{"formula": "wurtzite ZnO", "sg": "P63mc", "case": "F on O's site", "xc": "hybrid DFT (HSE06)", "net spin moment (charge +1) [μB]": 0}